DFT results

[r²SCAN] Ag0.254Pt0.746 (Fm-3m), random mixed crystal: heat of formation = 0.0 eV per atom
[r²SCAN] hexagonal YPt3Al2 (P63/mmc): heat of formation = -1.3 eV per atom
[HSE] orthorhombic AlB2N2As (Fmm2) (remark: doubtful: it includes the strain energy of another functional's geometry): heat of formation = -0.6 eV per atom
[r2SCAN+rVV10] triclinic C9H13Cl2CoNS2 (P-1): heat of formation = -0.2 eV per atom
[GGA-PBEsol] tetragonal YPd5Al4 (P4/mmm): heat of formation = -0.9 eV per atom
[HSE] La2CoRh2Ni (C2/m): heat of formation = -0.4 eV per atom
[r2SCAN+rVV10] Li2AgSbSe4 (I-4): heat of formation = -0.6 eV per atom
[PET-OMat-S (machine-learned potential)] tetragonal TlAgSe (P4/nmm): heat of formation = -0.3 eV per atom; vs observed: TlAgSe (phase not stated): formation enthalpy -75.8 kJ/mol (298 K, EMF)
[GGA-PBEsol] hexagonal Zr5Sn3O (P63/mcm): heat of formation = -1.1 eV per atom
[r²SCAN] LaPtAs (I41md): heat of formation = -1.4 eV per atom
[HSE06+D3(BJ)] trigonal Ce2GeCl2 (P-3m1) (remark: doubtful: it includes the strain energy of another functional's geometry): heat of formation = -2.0 eV per atom
[r²SCAN] monoclinic Ba3AlSi2 (P21/c): heat of formation = -0.4 eV per atom
[r2SCAN+rVV10] triclinic Ba2YGaS5 (P-1): heat of formation = -2.1 eV per atom
[HSE] monoclinic Ba2Ag5YSe5S (Cm) (remark: doubtful: it includes the strain energy of another functional's geometry): heat of formation = -1.2 eV per atom
[r²SCAN] orthorhombic Ta4Ge2C (Pbam): heat of formation = -0.5 eV per atom
[r²SCAN] spinel Y2ZnS4: heat of formation = -1.9 eV per atom